Simulation summary

Crystal & Space group & Functional & Remark & Result \\
\hline
Rh2ZnAl & P4/mmm & r2SCAN meta-GGA & - & unit cell volume 52.84 Å³; number of atoms in the cell 4; volume per atom 13.21 Å³ \\
TaWCr2C4 & C2/m & HSE06 hybrid DFT & doubtful & unit cell volume 159.6 Å³; number of formula units Z 2 \\
ScB7N8 & Cm & GFN1-xTB (tight binding) & - & unit cell volume (32 atoms) 292.5 Å³ \\
KGaPo2 & I4/mcm & HSE06 hybrid DFT & - & unit cell volume (16 atoms) 563.2 Å³ \\
In6NP2As3 & P3m1 & N12 & - & unit cell volume (Z = 1) 297.7 Å³; volume per atom 24.80 Å³ \\
Co7Rh & Imm2 & r2SCAN meta-GGA & - & unit cell volume (16 atoms) 178.9 Å³ \\
GeSi2O6 & C222 & DFT (PBE) & - & unit cell volume (Z = 2) 267.6 Å³ \\
CsRbHg2Bi2 & P4mm & DFT (PBEsol) & - & unit cell volume 224.5 Å³; number of formula units Z 1 \\
BaAu2P4 & Fddd & r2SCAN meta-GGA & - & unit cell volume 1305 Å³; number of formula units Z 8 \\
Y2Cu2In & P4/mbm & DFT (PBEsol) & - & unit cell volume (Z = 2) 204.1 Å³ \\
Pb7Si & P-43m & r2SCAN meta-GGA & - & unit cell volume 309.7 Å³; number of formula units Z 1; volume per atom 38.71 Å³ \\
BaCaMg17 & R3m & r2SCAN meta-GGA & - & unit cell volume (hexagonal axes, Z = 3) 1471 Å³ \\